DFT results

According to DFT-PBEsol, LaIrIn2 (Cmcm, orthorhombic) has a net spin moment of 0.00 μ_B/atom. At the optB86b-vdW level, beta-SnSe shows a net spin moment of 0.00 μ_B/atom. At the DFT (r2SCAN) level, Fe2NiPt3 (Cmmm, orthorhombic) shows a net spin moment of 1.47 μ_B/atom. According to DFT (r2SCAN), Co4BeSi8 (Pm-3m, cubic) has a net spin moment of 0.00 μ_B/atom. At the r2SCAN+U+rVV10 level, RbLaCo2Cl8 (R-3, rhombohedral) shows a net spin moment of 0.00 μ_B/atom. According to DFT (r2SCAN), Mn6Ge2P (P-62m, hexagonal) has a net spin moment of 1.97 μ_B/atom. According to DFT (r2SCAN), PaUTi (P-3m1, trigonal) has a net spin moment of 0.00 μ_B/atom. According to r2SCAN+rVV10, Ti2Ni2In (P42/mnm, tetragonal) has a net spin moment of 0.00 μ_B/atom.